We ran r²SCAN on ordered Cd0.8Zn0.2S0.2Te0.8 (space group #8) and found that its avg. distance from Cd to its 4 NNs is 2.782 Å.